Calculated properties

[PBEsol] half-Heusler RhHfAs: largest normal-mode wavenumber at the simulation cell's Brillouin-zone center = 217.4 cm^-1
[r2SCAN] In5MgLa in P4/mmm: ratio of absorption cross-section to particle volume for a small sphere suspended in water at wavelengths of 400 to 700 nm = 17 μm²/μm³, ratio of absorption cross-section to particle volume for a small sphere suspended in water at wavelengths of 700 to 1350 nm = 2.8 μm²/μm³